Simulation summary

With r2SCAN with HSE06 band edges, we obtain for a sodium atom occupying a gallium lattice site in wurtzite GaN (in the growth that favours it most) (remark: further charges may be stable) an E_form at the VBM (q = -1) of 5.97 eV and an E_form at the VBM (q = -2) of 7.46 eV.
Calculations on a praseodymium atom occupying a dysprosium lattice site in Li₃DySb₂ (space group P3̄m1) (in the growth that favours it most) with r2SCAN with HSE06 band edges yield an E_form at the VBM (q = 0) of 0.07 eV.
Calculations on antisite cadmium on the magnesium sublattice in Mg₂Cd₃TeS₄ (space group I4̄m2) (in the growth that favours it most) with r2SCAN+rVV10 with HSE06 band edges yield an E_form at the VBM (q = 0) of -0.09 eV.
Calculations on a selenium self-interstitial in bytízite (Cu₃SbSe₃) (in the growth that favours it most) with r2SCAN with HSE06 band edges yield an E_form at the VBM (q = +2) of 2.63 eV, an E_form at the VBM (q = +1) of 1.99 eV, an E_form at the VBM (q = 0) of 1.76 eV, an E_form at the VBM (q = -1) of 2.92 eV and an E_form at the VBM (q = -2) of 3.84 eV.
With r2SCAN with HSE06 band edges, we obtain for a chlorine atom occupying an oxygen lattice site in monazite-type BiPO₄ (site 4e at 0.18 0.51 0.24, in the growth that favours it most) (remark: further charges may be stable) an E_form at the VBM (q = +1) of -1.39 eV.
Calculations on an erbium atom occupying an indium lattice site in Ba₃In₂P₄ (space group C2/c) (in the growth that favours it most) with r2SCAN+rVV10 with HSE06 band edges yield an E_form at the VBM (q = +2) of 1.25 eV, an E_form at the VBM (q = 0) of 0.77 eV, an E_form at the VBM (q = -1) of 2.73 eV and an E_form at the VBM (q = -2) of 4.85 eV.
With r2SCAN+rVV10 with HSE06 band edges, we obtain for a fluorine atom occupying a selenium lattice site in SiSe₂ (space group P2₁/c) (site 4e at 0.28 0.03 0.62, in the growth that favours it most) an E_form at the VBM (q = +1) of -0.03 eV, an E_form at the VBM (q = 0) of 2.04 eV and an E_form at the VBM (q = -1) of 3.67 eV.
With r2SCAN with HSE06 band edges, we obtain for a chromium atom occupying a zinc lattice site in CdZn₄O₅ (space group I4̄m2) (site 4e at 0 0 0.39, in the growth that favours it most) (remark: further charges may be stable) an E_form at the VBM (q = +4) of -2.04 eV, an E_form at the VBM (q = +3) of -2.40 eV and an E_form at the VBM (q = +2) of -2.35 eV.